formula & space group & method & mean atomic volume [Å³/atom] \\
\hline
Ag$_3$Cu$_4$F$_{12}$ & No. 12 & r²SCAN+U & 13.0 \\
ordered Hg$_{0.5}$Zn$_{0.5}$S & No. 160 & GGA-PBEsol & 22.1 \\
Cs4RhO5 & I4 & r²SCAN & 23.0 \\
Cs$_2$SnClBr$_5$ & No. 107 & OFR2 & 34.0 \\